Task: estimate the LDA result for the (010) surface of SnGe2STe2 in Cm (6.3 Å film) (remark: doubtful: it includes the strain energy of another functional's geometry).
Answer: E_surf 0.48 J/m2

Q: What does LDA give for a GaAlAsSb(11-20) slab in P3m1, no. 156 (film thickness 8.4 Å) (remark: doubtful: it includes the strain energy of another functional's geometry)?
A: The E_surf is 0.63 J/m2.

Task: estimate the r²SCAN result for a NaLa8H8S6(0001) slab in R3m, no. 160 (another termination).
Answer: E_surf 0.66 J/m2

Q: What does PBEsol give for the (001) surface of Rh in Fm-3m (20.9 Å film)?
A: The E_surf is 2.74 J/m2.

Task: estimate the PBEsol result for the (100) surface of lautite (CuAsS) in Pnma (17.1 Å film) (remark: doubtful: it includes the strain energy of another functional's geometry).
Answer: E_surf 0.54 J/m2

Q: What does r²SCAN give for the (0001) surface of Os in P63/mmc?
A: The E_surf is 3.22 J/m2.

Task: estimate the r²SCAN result for a (20-1) slab of YIr3B2 (yttrium iridium boride) in C2/m, no. 12.
Answer: E_surf 1.75 J/m2

Q: What does PBE give for a ZrTiSiGe(010) slab in P21/m, no. 11 (film thickness 5.6 Å) (remark: doubtful: it includes the strain energy of another functional's geometry)?
A: The E_surf is 1.63 J/m2.

Q: What does r2SCAN+rVV10 give for the (111) surface of YAuPb in F-43m?
A: The E_surf is 1.34 J/m2.

Task: estimate the r2SCAN+rVV10 result for a (0001) slab of Pt7Rh2Te8 (platinum rhodium telluride) in R-3m, no. 166.
Answer: E_surf 0.66 J/m2

Task: estimate the r2SCAN+rVV10 result for the (001) surface of LaCuS2 in P21/c.
Answer: E_surf 0.79 J/m2

Task: estimate the PET-MAD-S 1.6 (machine-learned potential) result for the (11-20) surface of alpha-AgGaO2 in R-3m (4.5 Å film).
Answer: E_surf 1.17 J/m2

Task: estimate the r²SCAN result for a (111) slab of Li-Sc-Os compound LiSc2Os in Fm-3m, no. 225 (another termination).
Answer: E_surf 1.34 J/m2

Task: estimate the PBEsol result for a (11-20) slab of HgZnS2 (mercury zinc sulfide) in R3m, no. 160 (film thickness 7.9 Å).
Answer: E_surf 0.30 J/m2

Task: estimate the r²SCAN result for a (01-13) slab of Pb5Sn2Te8 (lead tin telluride) in P-3m1, no. 164.
Answer: E_surf 0.24 J/m2

Task: estimate the r²SCAN result for a (10-11) slab of Dy-Ni-In compound DyNiIn in P-62m, no. 189 (non-spin-polarized).
Answer: E_surf 1.35 J/m2

Q: What does EAM (force field) give for a face-centered cubic Pd(001) slab (film thickness 5.8 Å)?
A: The E_surf is 1.36 J/m2.
Measurements on Pd (fcc, Fm-3m) find a mean surface energy of 2.1 J/m².

Task: estimate the PBEsol result for the (11-20) surface of In5P4As in R3m (8.5 Å film) (remark: doubtful: it includes the strain energy of another functional's geometry).
Answer: E_surf 0.62 J/m2

Task: estimate the MACE-MPA-0 (machine-learned potential) result for a (11-20) slab of Hf-Co-Au-Sn compound Hf2CoAuSn2 in R3m, no. 160 (film thickness 4.4 Å).
Answer: E_surf 1.31 J/m2

Task: estimate the r2SCAN+rVV10 result for a zincblende InAs(311) slab in F-43m, no. 216.
Answer: E_surf 0.85 J/m2
Experimentally, InAs (F-43m) has a surface energy of 0.43 J/m² (single crystal, (110) face, indentation).

Q: What does LDA give for the (001) surface of Nb3Au2 in I4/mmm (15.1 Å film) (remark: doubtful: it includes the strain energy of another functional's geometry)?
A: The E_surf is 1.89 J/m2.

Q: What does vdW-DF-cx give for a (11-20) slab of Ni-Pt compound NiPt in P-6m2, no. 187 (film thickness 6.8 Å) (remark: doubtful: it includes the strain energy of another functional's geometry)?
A: The E_surf is 2.55 J/m2.

Q: What does PBEsol+D3(BJ) give for a wurtzite CdS(11-20) slab (film thickness 4.1 Å)?
A: The E_surf is 0.62 J/m2.

Task: estimate the PBEsol result for a (010) slab of HfZrSe4 (hafnium zirconium selenide) in P21/m, no. 11 (film thickness 7.9 Å) (remark: doubtful: it includes the strain energy of another functional's geometry).
Answer: E_surf 0.86 J/m2